Computed values

Crystal & Space group & Functional & Result \\
\hline
C₁₆H₁₈Br₂N₂Zn & P2₁/m & r2SCAN+rVV10 & hole mass (along b) 0.45 m_e; hole mass (along a) 44 m_e \\
tin sesquiselenide & Pnma & r2SCAN+rVV10 & hole mass (along a) 0.43 m_e; hole mass (along b) 0.83 m_e; hole mass (along c) 1.3 m_e \\
Cu₂Na₂Si₄O₁₁ & P-1 & r²SCAN & hole mass (along b) 1.7 m_e; hole mass (at 9° from the normal to the bc plane) 29 m_e \\
K4Bi2O5 & P-1 & r²SCAN & hole mass (at 4° from a) 3.3 m_e; hole mass (at 19° from [110]) 36 m_e; hole mass (at 11° from the normal to the ab plane) 49 m_e \\
magnesium hexafluorogermanate & P312 & r²SCAN & hole mass (in the ab plane) 13 m_e; hole mass (along c) 13 m_e \\
C₅H₆OS & P2₁/c & r2SCAN+rVV10 & hole mass (at 10° from c) 11 m_e; hole mass (along b) 15 m_e; hole mass (at 10° from the normal to the bc plane) 17 m_e \\
NdRbSe₄ & P4/nbm & r2SCAN+rVV10 & hole mass (in the ab plane) 0.31 m_e \\
C₆H₁₂PON₃ & R3m & r2SCAN+rVV10 & hole mass (in the ab plane) 2.3 m_e; hole mass (along c) 3.4 m_e \\
Na4ZnTeO6 & C2 & r²SCAN & hole mass (at 17° from [101]) 8.5 m_e; hole mass (along b) 11 m_e; hole mass (at 15° from [10−1]) 14 m_e \\
Rb2NiCl5 & I4mm & r2SCAN+U+rVV10 & hole mass (in the ab plane) 2.5 m_e; hole mass (along c) 1.7 m_e \\
PtNiNa₂O₄ & P2/m & r2SCAN+U & hole mass (along b) 0.86 m_e; hole mass (along a) 11 m_e \\
Hf2ZrPt4Sb4 & I-42m & r²SCAN & hole mass (in the ab plane) 0.42 m_e; hole mass (along c) 1.9 m_e \\
Bi₂ZnCa₂ & Cmc2₁ & r2SCAN+rVV10 & hole mass (along c) 0.12 m_e; hole mass (along b) 0.33 m_e; hole mass (along a) 0.64 m_e \\
Gd7Ti8O26 & P1 & r2SCAN+U & hole mass (along b) 10 m_e \\
VNbO₄ & P2₁/c & r2SCAN+U & hole mass (at 7° from c) 13 m_e; hole mass (along b) 15 m_e; hole mass (at 7° from the normal to the bc plane) 22 m_e \\
MnTl₂Br₂Cl₂ & C2/m & r2SCAN+U+rVV10 & hole mass (along b) 0.82 m_e; hole mass (at 18° from [101]) 0.85 m_e; hole mass (at 21° from c) 1.5 m_e \\
Ga₂SrAs₂O₇ & R32 & r²SCAN & hole mass (in the ab plane) 6.4 m_e; hole mass (along c) 2.9 m_e \\
ScHoO₂Se & P2₁/m & r²SCAN & hole mass (along b) 0.30 m_e; hole mass (at 18° from the normal to the ab plane) 1.9 m_e; hole mass (at 18° from a) 12 m_e \\
Gd₂BaO₄ & Pnma & r²SCAN & hole mass (along b) 4.5 m_e; hole mass (along c) 4.6 m_e; hole mass (along a) 12 m_e \\
barium aluminum sulfide & P4/nbm & r2SCAN+rVV10 & hole mass (in the ab plane) 1.4 m_e; hole mass (along c) 1.9 m_e \\
V₂Gd₂O₇ & P-1 & r2SCAN+U & hole mass (at 4° from c) 4.9 m_e; hole mass (at 9° from the normal to the bc plane) 12 m_e; hole mass (at 6° from the normal to the ac plane) 17 m_e \\
CoLa₄O₈ & C2/c & r2SCAN+U & hole mass (at 3° from c) 3.1 m_e; hole mass (at 3° from the normal to the bc plane) 4.8 m_e; hole mass (along b) 5.0 m_e \\
NiK₂As₂ & Cmcm & r2SCAN+rVV10 & hole mass (along c) 0.50 m_e \\
PTeS3 & P21/c & r2SCAN+rVV10 & hole mass (normal to the ab plane) 0.74 m_e; hole mass (along b) 6.9 m_e; hole mass (along a) 11 m_e \\